Computed values

compound; symmetry; system; theory; result
Li4Sr3Sn2N6; C2/m; -; r²SCAN shifted to the HSE06 gap; "principal index of refraction at λ = 589 nm with vibration direction 46° from c 2.35; 589 nm refractive index along an indicatrix axis inclined at 42° to a 2.47; refractive index along the b axis at 589 nm 2.50"
W3Cr4; I4/mmm; -; r2SCAN meta-GGA; size of the spin moment per chromium atom with spin-orbit interaction included 1.70 Bohr magnetons
AuLaBaS3; Cmcm; -; r²SCAN+rVV10; "hole mass along the a-axis 0.52 m_e; mh* along c 1.5 m_e; b-axis hole effective mass 1.7 m_e"
TaHfN; P3m1; -; r2SCAN meta-GGA; ρλ along the worst axis 26.8 ×10⁻¹⁶ Ω m²
cubic InP(110)/cubic ZnGa2O4(110) junction; -; -; r²SCAN+rVV10; "interface separation energy 1.22 J/m^2; shortest interatomic distance across the interface 2.20 Å; dipole-induced potential shift at the interface -0.57 eV"
Li2FeBr5; Cm; -; MACE-MPA-0 (machine-learned potential); mean atomic volume 29.9 Å³/atom
AlGa2Ir; Cmcm; -; r2SCAN meta-GGA; "average Ir Bader charge -2.45 e; average Ga Bader charge 0.31 e; average Al Bader charge 1.84 e"
Pd4LaAs3; P4/mmm; -; r2SCAN meta-GGA; "avg. Bader vol. (La) 21.5 Å^3; avg. Bader vol. (Pd) 18.0 Å^3; avg. Bader vol. (As) 18.3 Å^3"
Cs3AcPu2Se6; C2/m; -; r²SCAN+rVV10; "avg. Bader vol. (Cs) 38.9 Å^3; avg. Bader vol. (Ac) 26.0 Å^3; avg. Bader vol. (Pu) 22.3 Å^3; avg. Bader vol. (Se) 39.2 Å^3"
InYCu; P63/mmc; -; AM05; electronic density of states near the Fermi level (within about 0.2 eV) 0.662 states/eV per atom
YAu4Sb; F-43m; -; r2SCAN meta-GGA; "principal EFG component Vzz at the Y site 0.00 ×10²¹ V/m²; principal EFG component Vzz at the Sb site 0.00 ×10²¹ V/m²"
(001) CsAlN4H8 surface; P4/n; outermost layer 4 H, subsurface Cs; r²SCAN+rVV10; outward relaxation of surface H atoms relative to the slab center -0.03 Å
Ag2VO6As; P-1; -; r2SCAN meta-GGA; mean atomic volume 13.1 Å³/atom
Ru3PtGa4; Pmmm; -; r2SCAN meta-GGA; average interband contribution to Im(ε) in the 800–2500 nm range 22
Bi6O8S; R-3; -; r2SCAN meta-GGA; "dω_max/dP -12.3 cm-1/GPa; Grüneisen parameter of the highest-frequency mode -0.35; minimum phonon Gruneisen parameter with a low-frequency cutoff of 50 cm-1 -6.0; K 18 GPa"
Rh2NbLaSb2; Pmn21; -; r²SCAN + spin-orbit coupling; "valence-band spin-splitting energy 48 meV; conduction-band spin splitting 0.00 meV"
SnZnLi2S4; Pmn21; -; r2SCAN meta-GGA; electronic contribution to the dielectric constant from r2SCAN 4.63
InVO4; Cmcm; -; AM05; formation energy from the elements -2.15 eV/atom
Rh3Ti2Sc; P4/mmm; -; r2SCAN meta-GGA; "shortest Ti–Rh bond length 2.62 Å; shortest Sc–Rh bond length 2.86 Å"
Mo3RbSe3; P63/m; electron transport; HSE06 + spin-orbit coupling; "Seebeck coefficient α for a doping density of 1e+18/cm³ at 300 K -1 μV/K; Seebeck coefficient α for a doping density of 1e+19/cm³ at 300 K -6 μV/K; Seebeck coefficient α for a doping density of 1e+21/cm³ at 300 K -23 μV/K"
YGeTaO6; P312; -; DFT (PBEsol); "softest optical mode frequency at q = 0 (negative if unstable) 89.16 cm⁻¹; average electronic part of the relative permittivity 4.466; threshold energy for strong absorption (10 per micrometer) 4.133 eV; reflectivity at 589 nm 14.92 %; real part of the complex refractive index at 589 nm 2.259; k at 589 nm 0.000"
monoclinic Cu2GeS3; -; -; HSE06 + spin-orbit coupling; "conductivity-to-relaxation-time ratio (undoped, most conductive direction, 600 K) 6.1e-05 ×10¹⁸ per Ω m s; conductivity-to-relaxation-time ratio (undoped, most conductive direction, 900 K) 0.0058 ×10¹⁸ per Ω m s; undoped σ/τ along the second-best conducting axis at 600 K 3.2e-05 ×10¹⁸ per Ω m s; undoped σ/τ along the second-best conducting axis at 900 K 0.0030 ×10¹⁸ per Ω m s; undoped conductivity-to-relaxation-time ratio in the third most conductive principal direction at 600 K 3e-05 ×10¹⁸ per Ω m s; undoped conductivity-to-relaxation-time ratio in the third most conductive principal direction at 900 K 0.0027 ×10¹⁸ per Ω m s"
Ti2O3F; Pnnm; -; r²SCAN+U; "C44 109 GPa; C55 98.3 GPa; C66 216 GPa"
Ga3BaSi; I4mm; -; PBEsol+D3; electronic density of states near the Fermi level (within about 0.4 eV) 0.283 states/eV per atom